formula  space group  theory  result
Rh2Y2Mg  #71  optPBE-vdW  volume of the unit cell 211.1 Å³; number of formula units Z 2
CuBa2Te3  #63  r²SCAN  volume of the conventional unit cell 1797 Å³; number of formula units Z 8
CuBa2LiO4  #123  N12  unit cell volume (8 atoms) 119.3 Å³
NiFe2Ru  #123  PBEsol  unit cell volume 46.14 Å³; number of formula units Z 1
Ru2MoTi  #123  MACE-MPA-0 (machine-learned potential)  conventional cell volume 58.10 Å³; number of atoms in the cell 4
ordered Mg0.75Cd0.25O  #31  r²SCAN  cell volume V (16 atoms) 204.8 Å³
MnLaF7  #4  PBE+U  unit cell volume (Z = 2) 282.2 Å³
Au3NbTe4  Imm2  PBEsol  unit cell volume 857.1 Å³; number of atoms in the cell 32; volume per atom 26.78 Å³
HgAsO3  R3  r²SCAN  conventional cell volume (hexagonal axes) 492.9 Å³; number of formula units Z 6
Zn6La2SiGe  #38  r²SCAN  volume of the unit cell 380.2 Å³; number of formula units Z 2
calcite-type scandium borate  -  PBE  unit cell volume (hexagonal axes) 307.4 Å³; number of formula units Z 6; volume per atom 10.25 Å³
MoSn7Zn8Cu16S32  #8  r2SCANh  conventional cell volume 2527 Å³; number of atoms in the cell 128
C7H7NO3  P-1  r2SCAN+rVV10  cell volume (36 atoms) 338.8 Å³
vanadium(V) oxide (V2O5)  #139  PBEsol  volume of the conventional unit cell (Z = 2) 212.3 Å³
titanium trisulfide (TiS3)  #11  r2SCAN+rVV10  unit cell volume (Z = 2) 148.6 Å³
wurtzite magnesium selenide  -  BLYP  volume of the conventional unit cell (4 atoms) 112.6 Å³